First-principles data

formula & space group & system & method & result \\
\hline
Ag$_2$SnSiS$_4$ & Pmn2$_1$ & - & r2SCAN meta-GGA & average net Bader charge per Ag atom 0.45 e; average net Bader charge per Sn atom 1.11 e; average net Bader charge per Si atom 2.66 e; average net Bader charge per S atom -1.17 e \\
intermetallic Pt$_5$Ag$_6$ & C2/m & - & r2SCAN meta-GGA & density of states at the Fermi level 0.53 per eV per atom \\
AgGa(IO$_3$)$_4$ & P-1 & - & r²SCAN+rVV10 & elastic tensor component C$_{45}$ 3.9 GPa; elastic tensor component C$_{46}$ 1.5 GPa; elastic tensor component C$_{56}$ -7.7 GPa \\
NaGaO2 & Pna21 & (010) surface, 10.8 Å film & HSE06 hybrid DFT & mean NN distance 1.919 Å; extent of the slab's atomic coordinates along the surface normal 9.367 Å; min. internuclear distance 1.727 Å \\